Calculated properties

| crystal | space group | system | theory | remark | result |
|---|---|---|---|---|---|
| ordered ZnSnP1.5Sb0.5 | C2 | - | r2SCAN | - | lattice constant a 12.99 Å; lattice constant b 5.816 Å; lattice constant c 5.828 Å |
| LiNbO3-type MgTiO3 | R3c | holes | r²SCAN+SOC | - | highest power factor over relaxation time (300 K) 17 ×10¹⁰ W/(m K² s); highest power factor over relaxation time (600 K) 34 ×10¹⁰ W/(m K² s); highest power factor over relaxation time (900 K) 37 ×10¹⁰ W/(m K² s) |
| glassy Al25Hf12.5O62.5 (at.%) | - | C in an interstitial position (C_i), site-averaged | HSE06 | this method missed its lab check; a learned potential made the glass; only 2 of 6 sites gave a value | vertical level above valence band (charge 0 to -1) 5.25 eV; vertical level below conduction band (charge 0 to -1) 0.61 eV |
| CuInHfS4 (copper indium hafnium sulfide) | Imma | Sn at the In position (Sn_In) | HSE06 | further charges may be stable | transition level above valence band (+1/-1) 1.25 eV; transition level below conduction band (+1/-1) 0.04 eV |